At the HSEsol level, SrZnBiH (P3m1, #156) shows a theoretical minimum direct band gap of 1.155 eV. According to HSE, Ge₅Se₂I₆ (C2/m, #12) has a theoretical minimum direct band gap of 1.932 eV.